Computed values

amorphous tin-arsenic-antimony-tellurium (8 at.% Sn, 50 at.% As, 12 at.% Sb and 30 at.% Te) was studied in r2SCAN+rVV10 (remark: a learned potential made the glass), where its harmonic heat capacity at 500 K equals 0.247 J/g·K and its harmonic heat capacity at 600 K equals 0.248 J/g·K. Within r2SCAN+rVV10, amorphous antimony-tellurium-selenium-sulfur (15 at.% Sb, 56 at.% Te, 9 at.% Se and 20 at.% S) (remark: a learned potential made the glass) is found to have a harmonic heat capacity at 100 K of 0.187 J/g·K, a harmonic heat capacity at 150 K of 0.211 J/g·K, a harmonic heat capacity at 200 K of 0.223 J/g·K, a harmonic heat capacity at 250 K of 0.229 J/g·K, a harmonic heat capacity at 300 K of 0.232 J/g·K and a harmonic heat capacity at 400 K of 0.236 J/g·K.